DFT results

Crystal & Symmetry & Theory & Result \\
\hline
monoclinic KTaOCl$_{3}$ & #10 & r²SCAN & unit cell volume (12 atoms) 306.1 Å³; volume per atom 25.51 Å³ \\
monoclinic In$_{3}$BN$_{2}$P$_{2}$ & #6 & N12 & unit cell volume 131.3 Å³; number of atoms in the cell 8 \\
Ca2MgPd3Si4 & P-4m2 & r²SCAN & unit cell volume 180.9 Å³; number of atoms in the cell 10 \\
monoclinic lithium tetrafluoroaurate & #14 & r2SCAN+rVV10 & unit cell volume 148.7 Å³; number of formula units Z 2 \\
Ga3InAlN5 & R3m & PET-OMat-S (machine-learned potential) & unit cell volume (hexagonal axes) 304.0 Å³; number of atoms in the cell 30; volume per atom 10.13 Å³ \\
cubic NbW & #221 & LDA & unit cell volume (2 atoms) 32.60 Å³ \\
tetragonal Hf$_{4}$MnPd$_{15}$ & #123 & r²SCAN & unit cell volume (20 atoms) 312.4 Å³; volume per atom 15.62 Å³ \\
orthorhombic In$_{2}$GaAs$_{3}$ & #36 & PET-OMat-S+D3(BJ) (machine-learned potential) & unit cell volume (Z = 4) 637.2 Å³ \\
orthorhombic Y$_{6}$SnS$_{4}$ & #63 & r²SCAN & unit cell volume 1036 Å³; number of formula units Z 4; volume per atom 23.54 Å³ \\
orthorhombic Zn$_{3}$TeS$_{2}$ & #43 & r2SCAN+rVV10 & unit cell volume 2110 Å³; number of atoms in the cell 96; volume per atom 21.98 Å³ \\
tetragonal BaPbHf$_{2}$O$_{6}$ & #123 & GGA-PBEsol & unit cell volume (10 atoms) 140.6 Å³ \\
orthorhombic Ir$_{4}$Cu$_{3}$Pd & #21 & HSE & unit cell volume (16 atoms) 213.2 Å³ \\
monoclinic ZrMo$_{3}$N$_{4}$ & #10 & r²SCAN & unit cell volume (8 atoms) 84.28 Å³ \\
orthorhombic Cd$_{5}$S$_{3}$Te$_{2}$ & #44 & r²SCAN & unit cell volume 579.4 Å³; number of formula units Z 2 \\
cubic Sr$_{8}$Al$_{7}$ & #198 & r²SCAN & unit cell volume (Z = 4) 2077 Å³ \\
rhombohedral ordered BaHf$_{0.5}$Ti$_{0.5}$S$_{3}$ & #166 & r²SCAN & unit cell volume (hexagonal axes, 60 atoms) 1448 Å³; volume per atom 24.14 Å³ \\
RbNaMgO2 & C2/c & r2SCAN+D3(BJ) & unit cell volume 310.2 Å³; number of atoms in the cell 20 \\
orthorhombic NiRhAl$_{4}$ & #31 & r²SCAN & unit cell volume 164.4 Å³; number of formula units Z 2 \\
cubic Li$_{5}$BiO & #216 & PET-OMat-S (machine-learned potential) & unit cell volume 495.3 Å³; number of formula units Z 4 \\
orthorhombic PtAsS & #31 & LDA & unit cell volume (6 atoms) 107.3 Å³ \\
cubic ThPdSn & #216 & GGA-PBEsol & unit cell volume 302.4 Å³; number of formula units Z 4 \\
hexagonal LaFe$_{2}$Pt$_{3}$ & #191 & r²SCAN & unit cell volume (Z = 1) 107.0 Å³ \\
orthorhombic ordered Mg$_{0.25}$Cd$_{0.25}$Zn$_{0.5}$Te & #25 & r²SCAN & unit cell volume (8 atoms) 251.4 Å³; volume per atom 31.43 Å³ \\
PbMg₃TeSSe₂ & Cm, No. 8 & MACE-MPA-0 (machine-learned potential) & unit cell volume 483.2 Å³; number of atoms in the cell 16 \\